La$_6$Ir$_3$Cu (space group P2$_1$/m)
functional: r²SCAN
density of states at the Fermi level with spin-orbit coupling: 0.63 per eV per atom
spin-orbit-corrected cohesive energy E$_{coh}$: 5.19 eV per atom

Ba$_2$IrInN (space group P4/mmm)
functional: r2SCAN+rVV10
density of states at the Fermi level with spin-orbit coupling: 0.52 per eV per atom

Tl2AlCr2Te6 (space group C2/m)
functional: r2SCAN+rVV10
density of states at the Fermi level with spin-orbit coupling: 0.28 per eV per atom

La2Pd3Zn4Sn (space group P-4m2)
functional: r²SCAN
density of states at the Fermi level with spin-orbit coupling: 0.56 per eV per atom

TaAu$_2$Zn (space group P4/mmm)
functional: r²SCAN
density of states at the Fermi level with spin-orbit coupling: 0.62 per eV per atom

Ta2Nb2Pd (space group Fmmm)
functional: r²SCAN
density of states at the Fermi level with spin-orbit coupling: 1.06 per eV per atom

HfPd$_7$P$_2$ (space group I4/mmm)
functional: r²SCAN
density of states at the Fermi level with spin-orbit coupling: 0.36 per eV per atom

WPd4Ag (space group Pmmm)
functional: r²SCAN
density of states at the Fermi level with spin-orbit coupling: 0.50 per eV per atom

Mg$_3$Hf$_2$ (space group R$\bar{3}$m)
functional: r²SCAN
density of states at the Fermi level with spin-orbit coupling: 0.41 per eV per atom
spin-orbit-corrected cohesive energy E$_{coh}$: 3.40 eV per atom

AuSb (space group P6$_3$/mmc)
functional: r²SCAN
density of states at the Fermi level with spin-orbit coupling: 0.41 per eV per atom

Sc$_6$Sn$_2$P (space group P$\bar{6}$2m)
functional: r²SCAN
density of states at the Fermi level with spin-orbit coupling: 0.81 per eV per atom

Ti$_3$Nb$_3$Ir$_2$ (space group R32)
functional: r²SCAN
density of states at the Fermi level with spin-orbit coupling: 0.61 per eV per atom
spin-orbit-corrected cohesive energy E$_{coh}$: 6.31 eV per atom

MgAu$_3$Zn (space group P2$_1$/m)
functional: r²SCAN
density of states at the Fermi level with spin-orbit coupling: 0.23 per eV per atom